DFT results

Q: What does r²SCAN+rVV10 give for In2Se3 in Imm2 (calculated at 300 K)?
A: The lattice thermal conductivity κL is 2.6 W m⁻¹ K⁻¹, the isotopically pure lattice thermal conductivity is 2.6 W m⁻¹ K⁻¹, the κph with boundary scattering for 100 nm grains is 2.0 W m⁻¹ K⁻¹, the thermal diffusivity α (lattice only) is 1.9 mm²/s, the CV is 1.37 MJ/(m³ K) and the heat-capacity-weighted relative anharmonic linewidth (% of phonon frequency) is 1.9.
Experiment gives In2Se3 (α1, hexagonal) a thermal conductivity of 1.05 W/(m K) (300 K, lattice part).

Q: What does r²SCAN+rVV10 give for PtTe2F in C2/m (calculated at 600 K)?
A: The phonon thermal conductivity along b is 4.6 W m⁻¹ K⁻¹.

Q: What does r²SCAN give for beta-AgVO3 in Cm (at 300 K)?
A: The lattice thermal conductivity κL is 1.4 W m⁻¹ K⁻¹, the isotopically pure lattice thermal conductivity is 1.4 W m⁻¹ K⁻¹, the κph with boundary scattering for 100 nm grains is 1.3 W m⁻¹ K⁻¹, the thermal diffusivity α (lattice only) is 0.53 mm²/s, the CV is 2.58 MJ/(m³ K) and the heat-capacity-weighted relative anharmonic linewidth (% of phonon frequency) is 7.3.

Q: What does r²SCAN+rVV10 give for ZnMnTe2 in P-4m2 (calculated at 300 K)?
A: The κph ∥ a is 10 W m⁻¹ K⁻¹, the phonon thermal conductivity along b is 10 W m⁻¹ K⁻¹ and the phonon thermal conductivity parallel to c is 9.4 W m⁻¹ K⁻¹.

Task: estimate the r²SCAN+rVV10 result for TlGdTe2 in R-3m (calculated at 300 K).
Answer: lattice thermal conductivity κL 1.3 W m⁻¹ K⁻¹, isotopically pure lattice thermal conductivity 1.3 W m⁻¹ K⁻¹, κph with boundary scattering for 100 nm grains 0.99 W m⁻¹ K⁻¹, thermal diffusivity α (lattice only) 1.1 mm²/s, CV 1.18 MJ/(m³ K) and heat-capacity-weighted relative anharmonic linewidth (% of phonon frequency) 3.2
Measurements on it find a thermal conductivity of 0.3 W/(m K) (α-NaFeO2 type, lattice part).

Task: estimate the r²SCAN+rVV10 result for Ag2CdSnS4 in I-42m (calculated at 300 K).
Answer: κph ∥ a 0.64 W m⁻¹ K⁻¹, phonon thermal conductivity along b 0.64 W m⁻¹ K⁻¹ and phonon thermal conductivity parallel to c 0.42 W m⁻¹ K⁻¹

Q: What does r²SCAN+rVV10 give for Ge8Se7S in P-1 (calculated at 300 K)?
A: The κph ∥ a is 5.7 W m⁻¹ K⁻¹, the phonon thermal conductivity along b is 5.7 W m⁻¹ K⁻¹ and the phonon thermal conductivity parallel to c is 2.0 W m⁻¹ K⁻¹.

Task: estimate the r²SCAN result for MgS2 in Pa-3 (calculated at 300 K).
Answer: lattice thermal conductivity κL 11 W m⁻¹ K⁻¹, isotopically pure lattice thermal conductivity 12 W m⁻¹ K⁻¹, κph with boundary scattering for 100 nm grains 7.8 W m⁻¹ K⁻¹, thermal diffusivity α (lattice only) 6.0 mm²/s, CV 1.91 MJ/(m³ K) and heat-capacity-weighted relative anharmonic linewidth (% of phonon frequency) 1.0

Q: What does r²SCAN+rVV10 give for Ba4BiAsO in I4mm (at 300 K)?
A: The lattice thermal conductivity κL is 0.80 W m⁻¹ K⁻¹, the isotopically pure lattice thermal conductivity is 0.80 W m⁻¹ K⁻¹, the κph with boundary scattering for 100 nm grains is 0.65 W m⁻¹ K⁻¹, the thermal diffusivity α (lattice only) is 0.70 mm²/s, the CV is 1.14 MJ/(m³ K) and the heat-capacity-weighted relative anharmonic linewidth (% of phonon frequency) is 5.7.

Q: What does r²SCAN give for Rb2LiCoH6 in P-3m1 (calculated at 300 K)?
A: The lattice thermal conductivity κL is 4.0 W m⁻¹ K⁻¹, the κph with boundary scattering for 100 nm grains is 3.2 W m⁻¹ K⁻¹, the thermal diffusivity α (lattice only) is 2.7 mm²/s and the CV is 1.52 MJ/(m³ K).

Q: What does r²SCAN+U give for CrHfTaO6 in P42nm (at 300 K)?
A: The κph ∥ a is 11 W m⁻¹ K⁻¹, the phonon thermal conductivity along b is 11 W m⁻¹ K⁻¹ and the phonon thermal conductivity parallel to c is 12 W m⁻¹ K⁻¹.

Task: estimate the r²SCAN result for BaYAgO3 in P2_1/m (calculated at 600 K).
Answer: κph ∥ a 1.4 W m⁻¹ K⁻¹, phonon thermal conductivity along b 1.8 W m⁻¹ K⁻¹ and phonon thermal conductivity parallel to c 1.6 W m⁻¹ K⁻¹

Q: What does r²SCAN+U give for RbUO3 in Pm-3m (calculated at 600 K)?
A: The lattice thermal conductivity κL is 4.2 W m⁻¹ K⁻¹, the isotopically pure lattice thermal conductivity is 4.2 W m⁻¹ K⁻¹, the κph with boundary scattering for 100 nm grains is 3.7 W m⁻¹ K⁻¹, the thermal diffusivity α (lattice only) is 1.7 mm²/s, the CV is 2.44 MJ/(m³ K) and the heat-capacity-weighted relative anharmonic linewidth (% of phonon frequency) is 4.9.

Task: estimate the r²SCAN result for ScAsO4 in Cmcm (at 300 K).
Answer: κph ∥ a 13 W m⁻¹ K⁻¹, phonon thermal conductivity along b 7.7 W m⁻¹ K⁻¹ and phonon thermal conductivity parallel to c 12 W m⁻¹ K⁻¹

Task: estimate the r²SCAN+U result for Cs2LiMnO4 in Cmc21 (at 300 K).
Answer: κph ∥ a 1.4 W m⁻¹ K⁻¹, phonon thermal conductivity along b 0.71 W m⁻¹ K⁻¹ and phonon thermal conductivity parallel to c 1.0 W m⁻¹ K⁻¹

Task: estimate the r²SCAN+rVV10 result for GaSbO3 in R-3 (calculated at 600 K).
Answer: lattice thermal conductivity κL 9.0 W m⁻¹ K⁻¹, isotopically pure lattice thermal conductivity 9.0 W m⁻¹ K⁻¹, κph with boundary scattering for 100 nm grains 4.9 W m⁻¹ K⁻¹, thermal diffusivity α (lattice only) 3.4 mm²/s, CV 2.62 MJ/(m³ K) and heat-capacity-weighted relative anharmonic linewidth (% of phonon frequency) 3.1

Task: estimate the r²SCAN+U result for CrZrTaO6 in P42nm (at 600 K).
Answer: lattice thermal conductivity κL 4.4 W m⁻¹ K⁻¹, isotopically pure lattice thermal conductivity 4.5 W m⁻¹ K⁻¹, κph with boundary scattering for 100 nm grains 3.4 W m⁻¹ K⁻¹, thermal diffusivity α (lattice only) 1.3 mm²/s, CV 3.31 MJ/(m³ K) and heat-capacity-weighted relative anharmonic linewidth (% of phonon frequency) 4.7

Task: estimate the r²SCAN result for r-TiAl2 (calculated at 600 K) (remark: metallic, and in good metals electrons carry most of the heat; by r2SCAN, their part is 43 W/(m K) at 300 K; the lattice part leaves out scattering by electrons, so may be too high).
Answer: κph ∥ a 11 W m⁻¹ K⁻¹, phonon thermal conductivity along b 11 W m⁻¹ K⁻¹ and phonon thermal conductivity parallel to c 7.7 W m⁻¹ K⁻¹

Q: What does r²SCAN give for Zr2Pt2GaSb in I-42d (calculated at 600 K)?
A: The lattice thermal conductivity κL is 5.9 W m⁻¹ K⁻¹, the isotopically pure lattice thermal conductivity is 6.0 W m⁻¹ K⁻¹, the κph with boundary scattering for 100 nm grains is 4.0 W m⁻¹ K⁻¹, the thermal diffusivity α (lattice only) is 3.0 mm²/s, the CV is 1.97 MJ/(m³ K) and the heat-capacity-weighted relative anharmonic linewidth (% of phonon frequency) is 0.93.

Q: What does r²SCAN give for AgSiF6 in P-1 (at 600 K)?
A: The lattice thermal conductivity κL is 1.8 W m⁻¹ K⁻¹, the isotopically pure lattice thermal conductivity is 1.8 W m⁻¹ K⁻¹, the κph with boundary scattering for 100 nm grains is 1.6 W m⁻¹ K⁻¹, the thermal diffusivity α (lattice only) is 0.55 mm²/s, the CV is 3.18 MJ/(m³ K) and the heat-capacity-weighted relative anharmonic linewidth (% of phonon frequency) is 7.8.

Task: estimate the r²SCAN result for LiInW2O8 in C2/c (at 300 K).
Answer: κph ∥ a 3.3 W m⁻¹ K⁻¹, phonon thermal conductivity along b 2.6 W m⁻¹ K⁻¹ and phonon thermal conductivity parallel to c 5.4 W m⁻¹ K⁻¹

Task: estimate the r²SCAN result for Cd2GeSiP4 in I-4 (at 300 K).
Answer: lattice thermal conductivity κL 13 W m⁻¹ K⁻¹, isotopically pure lattice thermal conductivity 13 W m⁻¹ K⁻¹, κph with boundary scattering for 100 nm grains 3.5 W m⁻¹ K⁻¹, thermal diffusivity α (lattice only) 7.7 mm²/s, CV 1.65 MJ/(m³ K) and heat-capacity-weighted relative anharmonic linewidth (% of phonon frequency) 0.89